Calculated properties

formula  functional  BE of N2 [kJ/mol]  BE of CO2 [kJ/mol]  density (calc.) [g cm⁻³]  maximum diameter of a sphere that can diffuse through [Å]
copper bound at the boron site in silica of OFF topology with 3 Ge  r²SCAN-D4  77.2  45.3  1.92  5.7